DFT (PBEsol) predicts that SiC (space group P3m1) ((0001) plane strained biaxially by +1.5%) has an a of 3.127 Å, a cell parameter along the c axis of 7.806 Å, a mass density of 3.021 g/cm3, a mean nearest-neighbour distance of 1.805 Å, a shortest bond length from C to its first coordination sphere of 1.611 Å and a longest center-to-vertex distance in the C coordination polyhedron of 1.911 Å. Experiment gives unstrained SiC (6H, P63mc) a density of 3210 kg/m³, or 3.21 g/cm³ (300 K).
r2SCAN meta-GGA predicts that Fe2YSiC (space group Cmcm) has a mass density of 5.89 g/cm3, an energy above the lowest-energy combination of other phases of -16 meV per atom, a cohesive energy per atom of 5.59 eV/atom and a density of states at the Fermi energy of 0.35 per eV per atom.